Q: What does r2SCAN give for Sc2Te3 in C2/c, no. 15?
A: The ΔHf is -1.42 eV per atom.

Q: What does r2SCAN give for CeNiSn in Pnma, no. 62 (remark: metallic, and in good metals electrons carry most of the heat)?
A: The B/G is 2.53, the longitudinal sound velocity vL is 3.69 km/s, the transverse sound velocity is 1.88 km/s, the Debye sound velocity vD is 2.10 km/s, the characteristic Debye temperature Θ is 225 K and the κ_min is 0.53 W/m-K.

Task: estimate the r2SCAN result for BaGa4Ir in Pmma, no. 51.
Answer: ⟨ε2^inter⟩ (800–2500 nm) 24

Q: What does r2SCAN+U give for FeGaNiO4 in Imma, no. 74?
A: The square root of the per-axis mean-square displacement (MSD) of Ni at 0 K is 0.037 Å, the square root of the per-axis mean-square displacement (MSD) of Fe at 0 K is 0.037 Å, the square root of the per-axis mean-square displacement (MSD) of Ga at 0 K is 0.036 Å and the square root of the per-axis mean-square displacement (MSD) of O at 0 K is 0.051 Å.

Q: What does PBEsol give for MnNa2O4Sc in P2/m, no. 10?
A: The atomic volume is 11.0 Å^3/atom.

Task: estimate the HSE06 result for AlGaSn in F-43m, no. 216.
Answer: calculated band-gap energy (incl. SOC) 0.00 eV

Q: What does HSE06 with spin–orbit coupling give for p-type carriers in wurtz-stannite Ag2CdS4Si?
A: The highest power factor normalised by the relaxation time at 300 K with a Seebeck coefficient of magnitude no less than 100 microvolts per K is 5.8 ×10¹⁰ W/(m K² s).

Task: estimate the r2SCAN+U+rVV10 result for RbVBr3 in P63cm.
Answer: electron effective mass in the ab plane 23 mₑ and conduction-band effective mass along c 18 mₑ

Task: estimate the r2SCAN result for CNSTl in Pbcm, no. 57.
Answer: phonon cutoff frequency 2082 cm^-1, highest zone-center longitudinal optical phonon frequency 2082 cm^-1, phonon band center 368 cm^-1, Debye temperature from the mean phonon frequency 706 K, largest phonon band gap 1260 cm^-1 and vibrational energy at 0 K 68.4 meV/atom

Q: What does HSE06 give for monoclinic Cu2S3Si (sheared by +3.6% between the [100] and [010] axes)?
A: The average nearest-neighbor distance ⟨dNN⟩ is 2.178 Å, the shortest center-to-vertex distance in the Si coordination polyhedron is 2.087 Å and the distance from Si to its farthest first-shell neighbor is 2.238 Å.

Task: estimate the r2SCAN result for MoPdW2 in P4/mmm, no. 123.
Answer: min. optical phonon freq. at Γ (imag. as negative) 118.3 cm^-1

Q: What does HSE06 with spin–orbit coupling give for AlAs0.0625P0.9375/In0.125Ga0.875P on GaP(001)?
A: The conduction-band edge of the second layer above that of the first layer is 0.558 eV, the valence-band edge of the first layer above that of the second layer is -0.587 eV, the calculated band gap of the first layer is 2.135 eV and the calculated band gap of the second layer is 2.106 eV.

Task: estimate the HSE06 with spin–orbit coupling result for the junction between Al0.6875Ga0.3125As0.4375Sb0.5625 and Al0.625Ga0.375As0.8125Sb0.1875, pseudomorphic on InP(001).
Answer: valence-band edge of the first layer above that of the second layer 0.211 eV and calculated band gap of the first layer 1.483 eV

Task: estimate the r2SCAN+rVV10 result for BaLa3Se4 in Cmmm.
Answer: reflectivity (450 nm) 6 %, reflectivity (550 nm) 21 %, reflectivity (633 nm) 23 % and reflectivity (650 nm) 23 %

Q: What does r2SCAN give for Pd2Pt5Sb in Pbam, no. 55?
A: The real part of the dielectric constant at a wavelength of 633 nm is -10 and the Im(ε) at 633 nm is 23.

Task: estimate the r2SCAN result for AgZn2Zr3 in P4/mmm, no. 123.
Answer: spectral width of the hyperbolic regime 0.00 eV and ⟨ε2^inter⟩ (800–2500 nm) 35

Q: What does r2SCAN with HSE06 band edges give for C on O's site in TiNb3O6 in R-3 (site 18f at 0.03 0.21 0.67, in the growth that favours it most)?
A: The E_f(q = -2, EF = E_VBM) is 3.98 eV.

Q: What does r2SCAN give for neutral Ti on the Au site (TiAu) (site 2 of 5) in Au9Ti in C2/m, no. 12 (30-atom simulation cell)?
A: The mean outward relaxation of the nearest neighbours around the defect is -0.043 Å and the largest displacement of a host atom is 0.101 Å.

Task: estimate the HSE06 result for Cd2HgO3 in R-3m, no. 166.
Answer: calculated bandgap 1.31 eV

Task: estimate the r2SCAN result for C on O's site next to In on Hf's site in monoclinic HfO2 in P21/c (remark: the host may rearrange around C_O–In_Hf(+2)).
Answer: E_bind (energy released on pairing) for C_O^{3+} + In_Hf^{1-} -> (C_O–In_Hf)^{2+} 1.17 eV

Q: What does r2SCAN+rVV10 give for P4/nmm BiOI(001) on I-42d AgAlTe2(103)?
A: The work of interfacial separation is 0.15 J m-2, the minimum distance across the interface d_min is 3.03 Å and the interfacial dipole shift is -0.31 eV.

Task: estimate the r2SCAN+rVV10 result for FSbSrTe2 in P4/nmm, no. 129.
Answer: Vzz at the F nucleus -0.44 ×10²¹ V/m² and EFG asymmetry parameter η at the F site 0.00

Task: estimate the r2SCAN result for CoNb in Pnma, no. 62.
Answer: density of states at the Fermi level 0.44 per eV per atom

Task: estimate the r2SCAN result for As2Mo in C2/m, no. 12 (under uniaxial strain of +4.5% in the [001] direction).
Answer: min. optical phonon freq. at Γ (imag. as negative) 129.7 cm^-1

Q: What does HSE06 give for H vacancy in C6H5Cl2NaO4S in P21/c (site 4e at 0.26 0.67 0.75)?
A: The (0/1-) CTL above the VBM is 3.30 eV and the (0/1-) CTL below the CBM is 1.49 eV.

Task: estimate the r2SCAN+rVV10 result for C6H4Cu2N4S2 in P21/c.
Answer: B0 20 GPa

Task: estimate the r2SCAN+rVV10 result for C8H10N8O4Zn2 in C2/c.
Answer: electron effective mass at 7° from the c axis 2.7 mₑ, electron effective mass at 7° from the normal to the bc plane 9.8 mₑ and conduction-band effective mass along b 22 mₑ

Q: What does HSE06 with spin–orbit coupling give for electrons in Ag2PdF6 in P42/mnm?
A: The S at carrier concentration 1e+18 cm⁻³ and T = 300 K is -649 uV/K, the S at carrier concentration 1e+19 cm⁻³ and T = 300 K is -451 uV/K, the S at carrier concentration 1e+20 cm⁻³ and T = 300 K is -252 uV/K and the S at carrier concentration 1e+21 cm⁻³ and T = 300 K is -65 uV/K.

Task: estimate the G0W0 with spin-orbit coupling result for Ca2Se4Sn in Cmmm, no. 65.
Answer: calculated bandgap 1.63 eV

Task: estimate the r2SCAN+rVV10 with HSE06 band edges result for I41/amd Mg2NF(001) on F-43m InP(100).
Answer: valence-band edge of the film above that of the substrate -0.981 eV and conduction-band edge of the film above that of the substrate 1.31 eV

Q: What does r2SCAN give for Ge4Zr5 in P41212, no. 92 (for T = 300 K) (remark: metallic, and in good metals electrons carry most of the heat; the lattice part leaves out scattering by electrons, so may be too high)?
A: The κL ∥ a (within one 100 nm grain) is 3.3 W/m-K, the lattice thermal conductivity along the b axis within a single 100 nm grain is 3.3 W/m-K and the intragranular κ_lat along the c axis (grain size 100 nm) is 2.8 W/m-K.

Task: estimate the r2SCAN with spin–orbit coupling result for p-type carriers in O8PVY2 in I-4m2, no. 119.
Answer: S at carrier concentration 1e+18 cm⁻³ and T = 600 K 812 uV/K, S at carrier concentration 1e+19 cm⁻³ and T = 600 K 613 uV/K, S at carrier concentration 1e+20 cm⁻³ and T = 600 K 416 uV/K and S at carrier concentration 1e+21 cm⁻³ and T = 600 K 226 uV/K